Computed values

Ca2AuGe [P4/mmm] was studied in r2SCAN, where its R(450 nm) equals 46 %, its R(550 nm) equals 59 %, its R(633 nm) equals 72 % and its R(650 nm) equals 74 %.